* Ta₂O₄ICl (Amm2): r²SCAN+rVV10 total spin moment per formula unit 0.00 μB
* CaMgRhH₆ (F-43m): r²SCAN total spin moment per formula unit 0.00 μB
* Mg₃Ga₂Si₂ (Immm): r²SCAN total spin moment per formula unit 0.00 μB
* SrMn₃O₄ (Cm): r²SCAN+U total spin moment per formula unit 0.00 μB
* LuV₁₀Mn₂ (Cmcm): PBE total spin moment per formula unit 0.00 μB
* CoF2 (P42/mnm): PBEsol total spin moment per formula unit 0.00 μB
* Be2NbN3 (Cc): r²SCAN total spin moment per formula unit 0.00 μB
* KAu3GeS4 (P212121): r²SCAN total spin moment per formula unit 0.00 μB
* MnVO₃ (R-3): PBE total spin moment per formula unit 1.0 μB
* rock salt CrC: optB88-vdW (remark: other calculations of this phase find no net moment) total spin moment per formula unit 1.32 μB
* Sr2FeNiO6 (P4/mmm): rSCAN (remark: doubtful) total spin moment per formula unit 4.40 μB
* NaPd₂Se₃ (P-3m1): r²SCAN+rVV10 total spin moment per formula unit 0.00 μB